DFT results

formula & symmetry & functional & result \\
\hline
cubic MnMo & No. 221 & PET-OMat-S (machine-learned potential) & unit cell volume (Z = 1) 26.70 Å³ \\
EuIrSb & Pnma & r2SCAN & unit cell volume (12 atoms) 269.2 Å³ \\
orthorhombic Ge$_4$Si$_3$Zr & No. 25 & PET-OMAD-S (machine-learned potential) & unit cell volume (8 atoms) 183.8 Å³ \\
rutile NbO2 & P42/mnm & HISS & unit cell volume (Z = 2) 69.08 Å³ \\
tetragonal AlGaMgSe$_4$ & No. 82 & r2SCAN+rVV10 & unit cell volume 352.2 Å³; number of atoms in the cell 14 \\
FrY(CO3)2 & C2/c & r2SCAN & unit cell volume (40 atoms) 584.8 Å³ \\
orthorhombic CHf$_3$N$_3$Zr & No. 38 & r2SCAN & unit cell volume (Z = 2) 191.2 Å³ \\
tetragonal Ge$_3$P$_4$ & No. 121 & r2SCAN & unit cell volume 288.5 Å³; number of atoms in the cell 14 \\
orthorhombic CGe$_5$ & No. 44 & PET-OMat-S (machine-learned potential) & unit cell volume (Z = 2) 231.1 Å³ \\
monoclinic Al$_3$MgSb$_3$Te$_3$Zn$_2$ & No. 8 & HSE06 & unit cell volume 717.9 Å³; number of atoms in the cell 24 \\
monoclinic Hg$_3$Te$_4$Tl$_2$ & No. 15 & r2SCAN & unit cell volume (Z = 4) 1225 Å³; volume per atom 34.03 Å³ \\
hexagonal RuSrZn & No. 187 & r2SCAN & unit cell volume (3 atoms) 68.54 Å³; volume per atom 22.85 Å³ \\